NaSnCl3 [Pm] | SOGGA | conventional cell volume (Z = 1) 159.7 Å³
Nd4Fe3O12 [R-3] | r²SCAN+U | conventional cell volume (hexagonal axes, 57 atoms) 657.8 Å³